Calculated properties

According to MACE-MPA-0 (machine-learned potential), Mg₂TiGeO₆ (R3) has a cell volume (hexagonal axes) of 310.7 Å³, a number of formula units Z of 3 and a volume per atom of 10.36 Å³. According to DFT (LDA), TiRu2Si (Fm-3m) has a unit cell volume (Z = 4) of 205.1 Å³ and a volume per atom of 12.82 Å³. According to BEEF-vdW, In₂Ga₃N₄Sb (R3m) has a volume of the unit cell (hexagonal axes) of 519.6 Å³ and a number of formula units Z of 3. According to DFT-PBEsol, Sr₂ZnAsSb (Cmc2₁) has a volume of the unit cell (Z = 4) of 583.3 Å³. According to DFT (r2SCAN), Rb₄CuSi₂O₇ (P-1) has a volume of the conventional unit cell (14 atoms) of 259.1 Å³ and a volume per atom of 18.51 Å³. At the PET-OMAD-S (machine-learned potential) level, Al₂AsSb (P3m1) shows a cell volume (4 atoms) of 103.6 Å³ and a volume per atom of 25.91 Å³. At the MEAM (force field) level, hcp Y shows a cell volume (2 atoms) of 66.35 Å³. According to DFT (r2SCAN), GeSnO₄ (C2) has a volume of the unit cell of 455.0 Å³ and a number of formula units Z of 4. According to DFT-PBEsol, Ba₃Tl₂P₄ (C2/c) has a cell volume of 1074 Å³, a number of atoms in the cell of 36 and a volume per atom of 29.83 Å³. According to r²SCAN+rVV10, W₂GeP (Cmm2) has a cell volume V of 115.4 Å³ and a number of atoms in the cell of 8. At the WC level, CsBC (P6₃/mmc) shows a volume of the conventional unit cell (Z = 2) of 87.45 Å³. According to MACE-MPA-0 (machine-learned potential), NdY (R-3m) (remark: not the ground state) has a volume of the unit cell (hexagonal axes) of 202.7 Å³ and a number of atoms in the cell of 6.